crystal	space group	method	incompressibility [GPa]
tetragonal MnAu4Zn3	#139	r2SCAN	131
Y2Be2GeO7	P-421m	r2SCAN	165
MnV2F12	P21	r2SCAN+U+rVV10	22
rhombohedral NaLiSn2I6	#146	HSE06	8